First-principles data

Mg2HgSSe2 in No. 156 by HISS+SOC -> cell volume V 154.4 Å³, number of atoms in the cell 6
SrAg5 in No. 216 by OFR2 -> unit cell volume 485.5 Å³, number of formula units Z 4, volume per atom 20.23 Å³
SrNiPdSi in No. 160 by PBEsol -> volume of the conventional unit cell (hexagonal axes, Z = 3) 232.9 Å³
chalcopyrite NaPN2 in I-42d by r²SCAN -> unit cell volume 171.7 Å³, number of formula units Z 4, volume per atom 10.73 Å³
Zr2SnS3Se3 in No. 156 by rVV10 -> cell volume 222.0 Å³, number of atoms in the cell 9
SnSSe in No. 156 by LDA -> volume of the conventional unit cell (12 atoms) 279.0 Å³
Na3H2At in I4/mmm by PET-MAD-S 1.6 (machine-learned potential) -> cell volume (Z = 2) 254.4 Å³, volume per atom 21.20 Å³
IrRu3 in No. 194 by MS0 -> unit-cell volume 107.6 Å³, number of atoms in the cell 8
Sr2ZnAsSb in No. 36 by PET-OMat-S+D3(BJ) (machine-learned potential) -> volume of the conventional unit cell 582.3 Å³, number of atoms in the cell 20
NaNbO3 in R3c by PBE+D3(BJ)-ATM -> volume of the unit cell (hexagonal axes, Z = 6) 362.0 Å³
HfNiGe in No. 62 by r²SCAN -> unit cell volume (Z = 4) 181.1 Å³
NiAl2Ru2 in No. 83 by PET-OMat-S (machine-learned potential) -> unit cell volume (10 atoms) 130.6 Å³